Mn<sub>2</sub>CrSe<sub>4</sub> (No. 1) by r2SCAN → magnetic moment 0.00 μB/formula unit
W<sub>2</sub>Re<sub>2</sub>Se<sub>5</sub>Te<sub>3</sub> (No. 156) by rev-vdW-DF2 (remark: another spin order may be lower) → magnetic moment per formula unit 0.53 μB